hexagonal Th2NbB6C3 (P6/mmm), (0001)-oriented surface | DFT-PBEsol | surface energy γ 2.64 J/m2
orthorhombic Mn5Fe5Si6 (Amm2), (1 0 0)-oriented surface | DFT-r2SCAN | surface energy γ 1.86 J/m2
orthorhombic ordered WGe0.5Si1.5 (Pmma), (1 0 0)-oriented surface | DFT-r2SCAN | surface energy γ 2.24 J/m2
tetragonal Ag3CdIn4 (I4/mmm), (1 0 1)-oriented surface | r2SCAN+rVV10 | surface energy γ 0.59 J/m2
monoclinic Cs2Cd2O3 (P21/c), (1 0 -2)-oriented surface | DFT-r2SCAN | surface energy γ 0.40 J/m2
rhombohedral Ba3Pt7B2 (R-3m), (0001)-oriented surface | DFT-r2SCAN | surface energy γ 0.87 J/m2
zinkosite (ZnSO4), (0 1 1)-oriented surface | DFT-r2SCAN | surface energy γ 0.50 J/m2
monoclinic Ag2CdSnSe3S (Cm), (0 0 1)-oriented surface | r2SCAN+rVV10 | surface energy γ 0.34 J/m2
tetragonal LaRuGe3 (I4mm), (1 0 0)-oriented surface, top layer LaRuGe3, then LaRuGe3 | DFT-r2SCAN | surface energy γ 1.17 J/m2
BiMg2GaN4 (Pmn21), (110) surface | DFT-r2SCAN | surface energy γ 1.41 J/m2
orthorhombic Bi2Ti2O7 (Ima2), (0 1 1)-oriented surface | DFT-r2SCAN | surface energy γ 0.81 J/m2
triclinic ordered AuI1.5Cl0.5 (P-1), (-1 1 1)-oriented surface | r2SCAN+rVV10 | surface energy γ 0.17 J/m2
hexagonal WSiC2 (P63mc), (20-21)-oriented surface | DFT-r2SCAN | surface energy γ 2.42 J/m2
orthorhombic ordered Ga0.75Al0.25N (Pmn21), (0 1 0)-oriented surface | DFT-r2SCAN | surface energy γ 1.89 J/m2
cubic Ti3SbN (Pm-3m), (1 1 1)-oriented surface | DFT-r2SCAN (remark: perhaps lowered by a distortion) | surface energy γ 1.39 J/m2
rhombohedral Pt3In2P2 (R-3m), (0001)-oriented surface | r2SCAN+rVV10 | surface energy γ 1.05 J/m2
Rb2HgSnSe4 (I-42m), (110) surface | DFT-r2SCAN | surface energy γ 0.20 J/m2
HfZrSn2S8 (I-4m2), (100) surface, 4.2 Å film | DFT (LDA) (remark: doubtful: it includes the strain energy of another functional's geometry) | surface energy γ 0.50 J/m2
Ga2AlP3 (C2), (100) surface, 5.8 Å film | DFT-PBEsol | surface energy γ 1.01 J/m2
triclinic Y2SiO4(CO3) (P-1), (0 0 1)-oriented surface, top layer 2 O, then O | DFT-r2SCAN | surface energy γ 0.83 J/m2
tetragonal KIn3 (I-4m2), (0 0 1)-oriented surface | DFT-r2SCAN (remark: may be polar) | surface energy γ 0.43 J/m2
tetragonal ZrNb7 (P4/mmm), (3 1 0)-oriented surface | DFT-r2SCAN | surface energy γ 2.22 J/m2
orthorhombic SrMnSi2 (Cmcm), (1 5 0)-oriented surface | DFT-r2SCAN | surface energy γ 0.77 J/m2
rhombohedral UTe15O48 (R-3), (01-12)-oriented surface | DFT-r2SCAN | surface energy γ 1.28 J/m2
In4PSb3 (R3m), (11-20) surface, 11.2 Å film | rev-vdW-DF2 (remark: doubtful: it includes the strain energy of another functional's geometry) | surface energy γ 0.44 J/m2
tetragonal ordered Mg0.8Zn0.2In (P4/mmm), (1 1 0)-oriented surface, 6.7 Å film | DFT-PBEsol | surface energy γ 0.67 J/m2
hexagonal Ti6CuGa2 (P-62m), (10-10)-oriented surface, 18.8 Å film | DFT-r2SCAN | surface energy γ 2.20 J/m2
tetragonal Mg2HfIr2Cu (P4/mmm), (0 0 1)-oriented surface | DFT-r2SCAN | surface energy γ 1.27 J/m2
KBa3Mn6Ga2As8 (P-3m1), (01-11) surface | DFT-r2SCAN | surface energy γ 0.62 J/m2
orthorhombic W3Cr5 (Amm2), (1 2 2)-oriented surface | DFT-r2SCAN | surface energy γ 3.22 J/m2
orthorhombic AgCdVO4 (Pnma), (0 0 1)-oriented surface | DFT-r2SCAN | surface energy γ 0.71 J/m2
Ruddlesden–Popper Sr3Ti2O7 (I4/mmm), (110) surface | DFT-r2SCAN | surface energy γ 1.08 J/m2